formula; symmetry; method; remark; net moment [μB/formula unit]
MgCaS2; Fd-3m; r2SCAN+rVV10; -; 0.00
Sn4Fe3V3; R3m; DFT (r2SCAN); the magnetic order is undecided; 0.00
SnSe2; P21/c; r2SCAN+rVV10; -; 0.00
Mn2AsBr; P3m1; rVV10; -; 0.00
FeTlCl3; C2/c; r2SCAN+U+rVV10; -; 0.00
Mn4SrO8; C2/m; hybrid DFT (HSE06); -; 0.00
W2In3Te3Se4; P-6; r2SCAN+rVV10; -; 0.00
IrSeI; C2/m; rev-vdW-DF2; -; 0.00
Sm2SiI2; R-3m; rev-vdW-DF2; 4f moments left out; 0.00
Sn5Ca10Ba4Cs5As4; P4mm; r2SCAN+rVV10; the magnetic order is undecided; 0.88
Ga3ZnPu2; R-3m; DFT (LDA); another spin order may be lower; 10.64
CrLiGe2O6; P21/c; SCAN; -; 3.0